Calculated properties

Q: What does PET-OMat-S (machine-learned potential) give for Mn5Hg2S6Se (space group Imm2) (remark: not the ground state)?
A: The unit cell volume is 676.3 Å³ and the number of atoms in the cell is 28.

Task: estimate the PBEsol result for ZnNiBa (space group #187).
Answer: unit cell volume (3 atoms) 70.67 Å³

Task: estimate the PBEsol result for Sc3Ga2N5 (space group I4/mmm).
Answer: unit-cell volume 211.3 Å³ and number of formula units Z 2

Q: What does PET-OMat-S (machine-learned potential) give for TaZrCN (space group #156)?
A: The unit-cell volume is 46.74 Å³, the number of atoms in the cell is 4 and the volume per atom is 11.68 Å³.

Q: What does r2SCAN+D3(BJ)-ATM give for BiNa<sub>2</sub>LiBr<sub>6</sub> (space group #146)?
A: The cell volume V (hexagonal axes, 30 atoms) is 904.9 Å³ and the volume per atom is 30.16 Å³.

Task: estimate the PBEsol result for Mn4Ir2Co (space group R-3m).
Answer: unit-cell volume (hexagonal axes) 288.5 Å³, number of atoms in the cell 21 and volume per atom 13.74 Å³

Task: estimate the r2SCAN result for AuGa<sub>3</sub>Y<sub>4</sub> (space group #8).
Answer: unit cell volume (Z = 2) 383.8 Å³

Task: estimate the MACE-MPA-0 (machine-learned potential) result for Cd<sub>3</sub>ZnTe<sub>4</sub> (space group #215).
Answer: unit cell volume 279.4 Å³ and number of formula units Z 1

Q: What does r2SCAN give for CuAsS<sub>2</sub> (space group #62)?
A: The unit cell volume (Z = 4) is 312.2 Å³ and the volume per atom is 19.51 Å³.

Q: What does r2SCAN give for ordered InP<sub>0.5</sub>As<sub>0.5</sub> (space group #187)?
A: The unit cell volume is 88.72 Å³ and the number of atoms in the cell is 4.

Q: What does optB86b-vdW give for AgY<sub>3</sub> (space group #123)?
A: The conventional cell volume (Z = 1) is 110.2 Å³ and the volume per atom is 27.56 Å³.

Task: estimate the PBEsol result for InPt<sub>5</sub>P (space group #123).
Answer: conventional cell volume (7 atoms) 108.7 Å³